r2SCAN predicts that Sr11In7 (space group Fm-3m) has a number of electrons in occupied 5s states per In atom of 1.5, an occupied In 5s band center relative to the Fermi level of -4.94 eV, a number of electrons in occupied 5p states per In atom of 3.1 and an occupied In 5p band center relative to the Fermi level of -1.16 eV.

r2SCAN predicts that Hf<sub>2</sub>ZrNi<sub>3</sub>PdAs<sub>4</sub> (space group Pm) has a mean atomic volume of 16.6 Å³/atom.